DFT results

| Crystal | Space group | System | Method | WF [eV] |
|---|---|---|---|---|
| HfCoNiIn | F-43m | (110) surface, 6.6 Å film | DFT-PBEsol | 4.37 |
| Heusler Co2ZrSn | Fm-3m | (100) surface, ending in 2 Co over ZrSn | DFT-r2SCAN | 4.05 |
| BaPtGe3 | I4mm | (100) surface, 9.1 Å film | DFT-PBEsol | 3.84 |
| (1 0 0)-oriented LaMg<sub>4</sub>Pd surface | Pmma | top layer Mg, then Mg and Mg | DFT-r2SCAN | 3.47 |
| V2In | I4/mmm | (110) surface, 6.7 Å film | DFT-HSE06 | 4.52 |
| (0 1 0)-oriented Ag<sub>2</sub>IrZn<sub>8</sub> surface | Immm | t<sub>film</sub> = 10.1 Å | DFT-r2SCAN | 4.44 |
| (1 1 0)-oriented CdLuNi<sub>4</sub> surface | F-43m | top layer half a plane of Ni, then LuNi<sub>2</sub>Cd | DFT-r2SCAN | 4.14 |
| (1 0 3)-oriented SZr surface | I4<sub>1</sub>md | top layer Zr, then SZr | DFT-r2SCAN | 3.84 |
| (1 0 0)-oriented Zn<sub>4</sub>Zr<sub>5</sub> surface | I4/mmm | - | DFT-r2SCAN | 3.84 |
| (2 1 1)-oriented B<sub>4</sub>WY surface | Pbam | top layer B4WY, then B4WY | DFT-r2SCAN | 4.04 |
| (0 0 1)-oriented Au<sub>3</sub>CaSn<sub>2</sub> surface | Pnma | - | DFT-r2SCAN | 4.13 |
| (1 0 0)-oriented Ni<sub>3</sub>P surface | Cmcm | top layer Ni<sub>3</sub>P, then Ni<sub>3</sub>P | DFT-r2SCAN | 4.88 |
| (1 0 1)-oriented LaNiSi surface | I4<sub>1</sub>md | top layer La, then Ni | DFT-r2SCAN | 2.48 |
| (0 1 0)-oriented Se<sub>4</sub>SnTa<sub>2</sub> surface | Imm2 | - | DFT-r2SCAN | 3.59 |
| (10-10)-oriented InLa<sub>3</sub>Ru surface | P6<sub>3</sub>/mmc | t<sub>film</sub> = 6.5 Å | DFT-HSE06 | 3.04 |
| (1 0 0)-oriented Mg<sub>2</sub>ScZn surface | I4/mmm | t<sub>film</sub> = 11.3 Å | SOGGA | 3.65 |
| Hf<sub>3</sub>Te<sub>8</sub>Ti | - | Bi<sub>Te</sub> defect (next to 3 Hf) in a sheet, 1 in every 24 substituted | DFT-PBEsol | 4.77 |
| Zr5Sn3P | P63/mcm | (10-11) surface, ending in Zr2P over ZrSn | DFT-r2SCAN | 3.74 |
| (11-20)-oriented Al<sub>3</sub>Cu<sub>2</sub> surface | P-3m1 | top layer Al3Cu2, then Al3Cu2 | DFT-r2SCAN | 4.56 |
| (0 1 0)-oriented GeNb<sub>8</sub> surface | Fmmm | t<sub>film</sub> = 9.7 Å | DFT-HSE06 | 4.03 |
| (0 0 1)-oriented Ni<sub>3</sub>Pt surface | P4/mmm | top layer Ni, then Ni and Ni | DFT-r2SCAN | 4.79 |
| Ti<sub>3</sub>W<sub>2</sub>Zn | - | (110)-oriented film, film thickness ~9 Å | DFT-r2SCAN | 4.74 |
| (10-10)-oriented AlCNbTi surface | P-3m1 | - | DFT-r2SCAN | 4.10 |
| (0 0 1)-oriented Cr<sub>2</sub>Te<sub>4</sub>V surface | C2/m | top layer Te, then V | DFT-r2SCAN | 5.08 |
| (10-11)-oriented CaNi<sub>2</sub> surface | P6/mmm | without spin polarization | DFT-r2SCAN | 3.90 |
| (0 0 1)-oriented Al<sub>3</sub>Si<sub>2</sub> surface | Pmma | - | DFT-PBEsol | 4.31 |
| (0 1 0)-oriented BaCaZn surface | C2/m | t<sub>film</sub> = 8.8 Å | DFT-PBEsol | 2.59 |
| Y2PdSi3 | Fmmm | (001) surface, ending in 2 Y over PdSi | DFT-r2SCAN | 2.81 |
| (10-10)-oriented Ga<sub>2</sub>LaNi<sub>2</sub>Sc surface | P-3m1 | top layer LaSc, then NiGa | DFT-r2SCAN | 2.75 |
| (11-20)-oriented InPdTb surface | P-62m | top layer In, then 2 Tb | DFT-r2SCAN | 3.37 |
| AgCu<sub>2</sub>Ru | - | (11-20)-oriented film, ca. 8 Å thick, outermost silver exchanged for platinum | DFT-r2SCAN | 4.76 |
| (2-1-13)-oriented BNNb<sub>3</sub> surface | R-3 | - | DFT-r2SCAN | 4.62 |